Calculated properties

With r2SCAN, we obtain for Au$_2$Cu$_9$Pd$_2$Sb$_2$Zn$_3$ [P4mm] a unit cell volume of 260.1 Å³ and a number of atoms in the cell of 18.
With r2SCAN, we obtain for Nd5Ir2O12 [C2/m] a cell volume V (Z = 2) of 557.1 Å³ and a volume per atom of 14.66 Å³.
With PBEsol, we obtain for Se$_4$Tl$_3$V [I$\bar{4}$3m] a volume of the conventional unit cell (Z = 2) of 447.4 Å³.
Calculations on Cs$_2$O$_4$PTl [Imm2] with r2SCAN+D3(BJ)-ATM yield a unit cell volume (Z = 2) of 337.3 Å³ and a volume per atom of 21.08 Å³.
Calculations on Ag2InAlSe4 [I-4] with r2SCAN+rVV10 yield a unit-cell volume (16 atoms) of 414.4 Å³.
With PBEsol, we obtain for L12 Cu$_3$Pt a unit cell volume of 49.34 Å³ and a number of formula units Z of 1.
Calculations on SnTi$_3$ [I4/mmm] with HISS yield a unit cell volume (Z = 2) of 141.5 Å³.
Calculations on Ag$_2$CdMg [Fm$\bar{3}$m] with PET-OMat-S (machine-learned potential) yield a conventional cell volume (16 atoms) of 303.4 Å³ and a volume per atom of 18.96 Å³.
Calculations on HfMn4Zn [F-43m] with HSE06 (remark: doubtful: a missing or small moment may come from starting with too little spin, or none) yield a volume of the conventional unit cell of 303.4 Å³, a number of atoms in the cell of 24 and a volume per atom of 12.64 Å³.
Calculations on ZrNbO4 [P21/m] with PBE yield a cell volume (12 atoms) of 135.5 Å³.
With BEEF-vdW, we obtain for CuSn [P2$_1$/m] a cell volume V (4 atoms) of 77.65 Å³.
With r2SCAN, we obtain for Au$_2$HgSeSnTe$_3$ [Cm] a cell volume (Z = 2) of 505.1 Å³.